Formula	Symmetry	Case	Theory	Remark	Result	experiment
MgGe2O5	#15	electrons in the conduction band	HSE06+SOC	-	900 K Seebeck coefficient when doped to 1e+18 carriers per cubic centimeter -492 μV K⁻¹; 900 K Seebeck coefficient when doped to 1e+19 carriers per cubic centimeter -297 μV K⁻¹; 900 K Seebeck coefficient when doped to 1e+20 carriers per cubic centimeter -124 μV K⁻¹	-
Pb(001) on MoSi2(101) (molybdenum disilicide structure)	-	-	r2SCAN+rVV10	-	work of interfacial separation per unit area 1.43 J m⁻²; min(W_sep, 2γ_metal) 0.93 J m⁻²; contact angle 0 degrees; interlayer distance at the interface 2.15 angstrom	-
amorphous In2O3	-	Pd on In's site, mean over sites	hybrid DFT (HSE06)	this method failed its lab check; a learned potential made the glass	(+/0) charge transition level above the VBM 1.57 eV; (+/0) charge transition level below the CBM 0.55 eV; (0/-) charge transition level above the VBM 1.84 eV; (0/-) charge transition level below the CBM 0.28 eV	-
AgCu3F7	P-1	-	DFT (r2SCAN)	-	net spin moment 0.00 μ_B/atom	-
TiTaMnFe	P4mm	-	DFT (r2SCAN)	-	bare Drude plasma energy 3.52 eV; lowest bare plasma energy over all polarisations 3.05 eV; energy of the lowest plasmon mode 16.79 eV; fraction of incident sunlight absorbed by an opaque specimen 44 %; light transmittance τv of a 10 nm layer 12 %; hyperbolic bandwidth 0.00 eV	-
Be3Mn4Si3O12S	#218	-	HSEsol	-	bulk modulus K 127 GPa	bulk modulus = 111 GPa (helvite, single crystal, single-crystal compression)
K3Ac2PuS6	#12	-	r2SCAN+rVV10	-	m(Pu) 4.76 μ_B	-
Cr3Fe	Cmcm	-1.6% biaxial strain in the (001) plane	DFT (r2SCAN)	-	spin polarization near the Fermi level 38.32 %; largest single-site spin moment (m_max) 2.136 μ_B; elastic strain energy 120.7 meV/atom; direction-averaged in-plane stress σip (positive for tension) -6.971 GPa	-
BaPd3Pt2	P6/mmm	-	DFT (r2SCAN)	-	density of states at the Fermi level 0.80 per eV per atom	-
Rb3IF8	#186	-	DFT (r2SCAN)	-	convex hull distance ΔE_hull 0.0 meV/atom; crystal binding energy relative to isolated atoms 3.26 eV/atom; crystallographic density Dx 4.09 g/cm³; spin-orbit-corrected formation energy per atom -2.370 eV/atom	-
Cu4AlSi	#63	-	DFT (r2SCAN)	-	ΔHf -0.07 eV/atom	-
Sr2NpZrO6	#12	-	DFT (r2SCAN)	-	net spin moment 0.00 μ_B/atom	-
LaRh2Ge2 (001) surface	#139	La-terminated, with Ge beneath	DFT (r2SCAN)	-	vacuum work function 2.41 eV	-
Ba3TiSn2O9	#164	-	DFT (r2SCAN)	-	cv at 298 K 0.365 J/(g K)	-
ScTiTaO6	#102	-	SevenNet-0+D3(BJ) (machine-learned potential)	-	volume per atom 11.5 Å³/atom	-
SrP15	P-1	-	r2SCAN+rVV10	metallic, and in good metals electrons carry most of the heat	B/G 1.70; speed of sound (longitudinal) 4.54 km s⁻¹; transverse acoustic velocity 2.60 km s⁻¹; average sound velocity 2.89 km s⁻¹; Debye temp. 311 K; κ_min 0.71 W/mK	-
MgV4O9	P4/n	-	r2SCAN+U	without LO-TO splitting	highest Γ-point phonon frequency 1015 1/cm	-
RhTi3S6	#148	-	DFT (r2SCAN)	-	bare Drude plasma energy 2.60 eV; lowest bare plasma energy over all polarisations 2.48 eV; energy of the lowest plasmon mode 21.55 eV; fraction of incident sunlight absorbed by an opaque specimen 56 %; light transmittance τv of a 10 nm layer 43 %; hyperbolic bandwidth 0.00 eV	-
Ba2SnOF6	Cc	-	DFT (r2SCAN)	-	effective mass of electrons at an angle of 2° to the crystallographic c axis 0.56 mₑ; effective mass of electrons at an angle of 2° to the normal of the (100) plane 0.81 mₑ; electron effective mass along b 0.82 mₑ	-
film of rhombohedral RbNdSe2(0001) on cubic GeTe(111)	-	-	r2SCAN+rVV10	-	interface separation energy 0.548 J m⁻²; minimum atom–atom distance between film and substrate 3.51 angstrom; interface dipole -2.82 eV	-
Ba2AuO4	#139	-	DFT (r2SCAN)	-	ΔHf -1.83 eV/atom	-
C14H16O4Se	#15	-	hybrid DFT (HSE06)	-	calculated band-gap energy 4.76 eV	-
Ca2Fe2Si2C	#12	-	DFT (r2SCAN)	The state that began with all its spins parallel has lost its moments, and lies 14 meV per spin above this order in r2SCAN, which is far less than parallel spins do in the model. So its spins don't follow the model, and none of these values can be relied on	average iron spin moment with its induced spin polarisation included 1.01 μ_B	-
Ru2CoCuAl2 (110) surface	#123	6.1 Å thick	DFT (r2SCAN)	doubtful	net spin moment 0.40 μ_B/atom	-